Calculated properties

1. LiCr₂BO₈ in P-4: HSE theoretical smallest valence-to-conduction band separation at the same k-point 4.11 eV
2. BaCaSn in Pnma: HSE theoretical smallest valence-to-conduction band separation at the same k-point 0.68 eV